Task: estimate the DFT-r2SCAN result for MnCoRhAs in F-43m.
Answer: cell volume V (16 atoms) 212.0 Å³

Q: What does DFT-PBEsol give for Mg2PdAu8 in C2/m?
A: The cell volume V (22 atoms) is 367.0 Å³.

Task: estimate the DFT-r2SCAN result for Mo2P3 in C2/m.
Answer: unit-cell volume 310.8 Å³ and number of atoms in the cell 20

Task: estimate the DFT-PBEsol result for SrMoO3 in Imma.
Answer: conventional cell volume 246.4 Å³ and number of formula units Z 4

Task: estimate the PET-OMAD-S (machine-learned potential) result for MgZn3Te4 in I-42m.
Answer: volume of the conventional unit cell 468.7 Å³ and number of atoms in the cell 16

Task: estimate the DFT-r2SCAN result for Sr2IrGe in Amm2.
Answer: volume of the conventional unit cell (Z = 2) 224.9 Å³ and volume per atom 28.11 Å³

Task: estimate the rSCAN result for Zn3S2Se in P3m1.
Answer: cell volume V (6 atoms) 123.2 Å³ and volume per atom 20.53 Å³

Task: estimate the DFT-PBEsol result for LiAg2BiCl6 in R3.
Answer: volume of the unit cell (hexagonal axes, Z = 3) 707.8 Å³ and volume per atom 23.59 Å³

Task: estimate the PET-MAD-S 1.6 (machine-learned potential) result for SnGe3 in P-4m2.
Answer: unit cell volume 104.0 Å³ and number of formula units Z 1

Task: estimate the CHGNet 0.3.0+D3(BJ) (machine-learned potential) result for InGa4AlN6 in Cm.
Answer: volume of the conventional unit cell (Z = 2) 285.2 Å³

Q: What does MACE-MPA-0 (machine-learned potential) give for CaZrFe4 in F-43m?
A: The unit cell volume (24 atoms) is 370.0 Å³.

Task: estimate the PET-OMAD-S (machine-learned potential) result for ZrHgS2 in R-3m.
Answer: volume of the unit cell (hexagonal axes, 12 atoms) 283.1 Å³

Task: estimate the DFT-r2SCAN result for Hf2V4H11 in R3.
Answer: unit cell volume (hexagonal axes) 359.6 Å³ and number of atoms in the cell 51

Q: What does PBE+D3(BJ) give for AlB5N4P2 in Amm2?
A: The unit cell volume is 284.0 Å³ and the number of atoms in the cell is 24.

Q: What does DFT-PBEsol give for InGaNSb in P3m1?
A: The cell volume is 85.67 Å³, the number of formula units Z is 1 and the volume per atom is 21.42 Å³.

Task: estimate the MACE-MPA-0 (machine-learned potential) result for HgZnSiSe2S2 in P-4.
Answer: unit-cell volume (Z = 2) 344.2 Å³

Q: What does r2SCAN+rVV10 give for ThPtHg in P-6m2?
A: The volume of the unit cell is 67.92 Å³ and the number of atoms in the cell is 3.

Task: estimate the DFT-r2SCAN result for Pr2VO4(AsO4) in I-4m2.
Answer: cell volume (24 atoms) 353.5 Å³

Task: estimate the DFT-PBEsol result for InGa3P2Sb2 in R3m.
Answer: unit cell volume (hexagonal axes, 24 atoms) 612.5 Å³ and volume per atom 25.52 Å³

Task: estimate the SCAN+rVV10 result for SrCdSSe in R3m.
Answer: cell volume (hexagonal axes, 12 atoms) 298.1 Å³

Q: What does rVV10 give for I4BrCl in P1?
A: The cell volume is 474.4 Å³ and the number of atoms in the cell is 12.

Task: estimate the DFT-r2SCAN result for Rb2ThIrO6 in Fm-3m.
Answer: volume of the conventional unit cell 610.0 Å³ and number of atoms in the cell 40

Task: estimate the GFN1-xTB (tight binding) result for carborundum (SiC) in P3m1.
Answer: unit cell volume (Z = 3) 70.96 Å³ and volume per atom 11.83 Å³

Q: What does PET-OMat-S (machine-learned potential) give for MnCo4Al5 in P4/mmm?
A: The volume of the unit cell (10 atoms) is 118.7 Å³ and the volume per atom is 11.87 Å³.

Task: estimate the DFT-HSE06 result for N-niobia.
Answer: unit cell volume 1567 Å³ and number of atoms in the cell 112

Task: estimate the SevenNet-0+D3(BJ) (machine-learned potential) result for γ-zinc dichloride.
Answer: cell volume V 145.7 Å³ and number of atoms in the cell 6

Q: What does DFT-r2SCAN give for ScMg2Ni in Cmcm?
A: The volume of the conventional unit cell is 303.7 Å³, the number of atoms in the cell is 16 and the volume per atom is 18.98 Å³.

Task: estimate the PET-MAD-S 1.6 (machine-learned potential) result for Na5H4F in C2/m.
Answer: volume of the conventional unit cell (20 atoms) 264.4 Å³ and volume per atom 13.22 Å³

Q: What does r2SCAN+SOC give for YPb2 in I4_1/amd?
A: The cell volume is 372.4 Å³ and the number of formula units Z is 4.

Task: estimate the DFT-PBE result for Sc2NiSb2 in I-42d.
Answer: volume of the conventional unit cell 440.4 Å³, number of atoms in the cell 20 and volume per atom 22.02 Å³

Task: estimate the r2SCAN+rVV10 result for KLi(OH)2·H2O in Cc.
Answer: conventional cell volume (36 atoms) 323.6 Å³

Q: What does SevenNet-l3i5 (machine-learned potential) give for Cs2ZnSi in Cmcm?
A: The unit cell volume (16 atoms) is 604.8 Å³ and the volume per atom is 37.80 Å³.